Simulation summary

Calculations on orthorhombic ordered Mg0.5Zn0.5LaSn in Immm with SOGGA yield a volume of the unit cell of 314.7 Å³ and a number of atoms in the cell of 12.

With r2SCAN+U, we obtain for triclinic V4Ta4FeSr7O24 in P1 a unit-cell volume (Z = 1) of 499.2 Å³.

With LDA, we obtain for trigonal ordered Sn0.5Ge0.5 in P3m1 a conventional cell volume (8 atoms) of 222.0 Å³.

Calculations on Ti2Ni2GaP in R3m with r2SCAN yield a cell volume (hexagonal axes) of 256.6 Å³ and a number of atoms in the cell of 18.